Computed values

formula; space group; method; computed minimum direct energy gap [eV]
ZnNa2GeO4; Pc; r²SCAN; 3.42